TiMg6O8 (Fm-3m), Na dopant on a Mg site, site fraction 1/24 by PET-OMat-S+D3(BJ) (machine-learned potential) → ΔE_sub 2.90 eV
PdScGe (P-6m2) by r2SCAN → number of electrons in occupied 3d states per Sc atom 1.8, occupied Sc 3d band centre relative to E_F -2.37 eV, number of electrons in occupied 4d states per Pd atom 9.3, occupied Pd 4d band centre relative to E_F -3.70 eV, number of electrons in occupied 4s states per Ge atom 1.4, occupied Ge 4s band centre relative to E_F -9.08 eV
Zr2Cu3Al (P63/mmc) by r2SCAN → Fermi-level density of states 0.65 per eV per atom
Al2ZnPt (Cmcm) by r2SCAN → mean Bader basin volume V_Bader of Pt 29.4 Å³, mean Bader basin volume V_Bader of Zn 13.9 Å³, mean Bader basin volume V_Bader of Al 9.5 Å³
AlGa8Zn6 (P-31m) by r2SCAN → magnitude of the Al quadrupole coupling constant 5.51 MHz, highest NQR transition frequency for Al 1.65 MHz
ThSbSe (P4/nmm) by r²SCAN+rVV10 → unscreened Drude ħω_p 4.58 eV, lowest of the three principal unscreened plasma energies 1.32 eV, lowest volume plasmon energy E_p 16.32 eV, solar-weighted absorptance of an optically thick sample 52 %, fraction of daylight transmitted by a 10-nm-thick film 51 %, energy width ΔE of the hyperbolic window 0.68 eV
SnPb3Se2Te2 (P4mm), Sb dopant on a Sn site, site fraction 1/4 by LDA (remark: doubtful: it includes the strain energy of another functional's geometry) → ΔE_sub 0.80 eV
rhombohedral LAO (R-3c), conduction-band electrons by r²SCAN with spin–orbit coupling → S (900 K, doping 1e+18 cm⁻³) -659 uV/K, S (900 K, doping 1e+19 cm⁻³) -461 uV/K, S (900 K, doping 1e+20 cm⁻³) -267 uV/K, S (900 K, doping 1e+21 cm⁻³) -101 uV/K
FeK3S3 (P2_1/c) by r²SCAN+rVV10 shifted to the HSE06 gap → refractive index n_b at 589 nm 2.10, principal refractive index at 589 nm (axis close to the bc-plane normal) 2.10, refractive index at 589 nm at 5° to the c axis 2.23
CuPdScO4 (Imma) by r2SCAN → energy separation between the two highest valence bands 0.00 eV
monoclinic Cu2SiS3 (Cc) by r2SCAN (remark: signs depend on the cell's orientation) → d33 (SHG) 24.0 pm/V, d32 (SHG) 18.0 pm/V, d12 (SHG) -15.6 pm/V, d11 (SHG) 12.9 pm/V, d13 (SHG) -8.97 pm/V, d31 (SHG) 7.86 pm/V
RuBi12O20 (I23) by r2SCAN → distance to the convex hull 41 meV atom⁻¹, atomization energy per atom 3.98 eV/atom, crystal density 9.08 g/cm3, SOC-corrected formation energy -1.081 eV/atom
SnInNaO4 (I-4), in the NaInGeO4 lattice by r2SCAN → lowest optical-branch frequency at the BZ center (negative for an imaginary mode) 128.9 1/cm, relative permittivity ε_r (electronic contribution, averaged over directions) 3.225, isotropically averaged refractive index n(λ → ∞) 1.796, birefringence (n_e − n_o) 0.064
Y2WO4(TeO3)2 (C2/c) by r2SCAN → mean atomic volume 13.3 Å3/atom
Ca4S3 (R-3m) by r²SCAN+rVV10 (remark: metallic, and in good metals electrons carry most of the heat) → bulk-to-shear modulus ratio 1.67, longitudinal sound velocity 6.04 km s⁻¹, shear wave velocity 3.48 km s⁻¹, Debye sound velocity v_D 3.87 km s⁻¹, Debye characteristic temperature 390 K, κ_ph,min 0.83 W/m·K
Pt2CoTi (I4/mmm) by r²SCAN with spin–orbit coupling → orbital moment μ_L of Ti for spins parallel to the c axis -0.002 Bohr magnetons, orbital moment μ_L of Co for spins parallel to the c axis 0.068 Bohr magnetons
EuHfAs2O8 (C2) by r2SCAN → computed VBM–CBM gap 0.18 eV
farringtonite (trimagnesium phosphate) by r2SCAN → formation energy -2.85 eV/atom; vs observed: formation enthalpy -3780.7 kJ/mol (298 K)
Ir2Am2SrBa3O12 (P-4) by r2SCAN → total DOS at the Fermi energy calculated with SOC 0.34 per eV per atom
Na2CuScF7 (Pnma) by r2SCAN → square root of the a-axis mean-square displacement of Sc at 298 K 0.080 angstrom, RMS atomic displacement (Sc, b axis, 298 K) 0.085 angstrom, Sc c-axis RMS displacement at 298 K 0.088 angstrom, square root of the a-axis mean-square displacement of F at 298 K 0.116 angstrom, RMS atomic displacement (F, b axis, 298 K) 0.118 angstrom, F c-axis RMS displacement at 298 K 0.129 angstrom
CoCs2TeO6 (C2/m) by r²SCAN+U → saturation magnetization 0.063 T
Cu4RhNi4 (I4/mmm) by r2SCAN → principal EFG component V_zz at the Ni site -0.97 ×10²¹ V/m², η of the EFG at Ni 0.23, magnitude of the Ni quadrupole coupling constant 3.81 MHz, highest NQR transition frequency for Ni 1.92 MHz, principal EFG component V_zz at the Rh site 1.11 ×10²¹ V/m², η of the EFG at Rh 0.00
Ru2WNbTa2 (Cmmm), under 15 GPa pressure by r2SCAN → lowest optical-branch frequency at the BZ center (negative for an imaginary mode) 111.3 1/cm
tetragonal tungsten(VI) oxide (P4/ncc), uniaxially strained by -0.75% along [001] by HSE06 → computed minimum direct band gap 2.135 eV, median photon energy of the optical transitions 5.776 eV; vs observed: unstrained WO3 (P21/c): smallest direct gap 3.5 eV (direct optical gap, photoelectrochemical)